First-principles data

Formula	Space group	Theory	Result
BaNa6O4	P42/nmc, no. 137	HSE06	theoretical band gap E_g 3.05 eV
NiAu2Bi4	R-3m	r2SCAN+rVV10	resistivity × MFP, worst axis 12.3 ×10⁻¹⁶ Ω m²
Ti4AsTe5	C2/m, no. 12	r2SCAN	Ti 3d contribution to N(E_F) in states per eV per Ti atom 0.88; As 4s contribution to N(E_F) in states per eV per As atom 0.003; As 4p contribution to N(E_F) in states per eV per As atom 0.026; Te 5s contribution to N(E_F) in states per eV per Te atom 0.005; Te 5p contribution to N(E_F) in states per eV per Te atom 0.16
Mg3B7O13S	I-4c2	r2SCAN	saturation magnetic polarisation J_s 0.053 T